rock-salt WC by DFT (PBEsol) => bulk elastic modulus 392 GPa [measured: WC (α-WC, P-6m2): bulk modulus 443 GPa]
ScMg4Rh5 [P4/mmm] by DFT (r2SCAN) => bulk elastic modulus 132 GPa
YAu5 [F-43m] by DFT (r2SCAN) => bulk elastic modulus 132 GPa
CoAu2Zn8 [Immm] by DFT (r2SCAN) => bulk elastic modulus 110 GPa
Pt2CrS6 [C2/m] by r2SCAN+rVV10 => bulk elastic modulus 54 GPa
ZrNbBi [I4/mmm] by DFT (r2SCAN) => bulk elastic modulus 111 GPa
ScTi2N [Cmmm] by DFT (r2SCAN) => bulk elastic modulus 126 GPa
BaYAu [P4/nmm] by DFT (r2SCAN) => bulk elastic modulus 35 GPa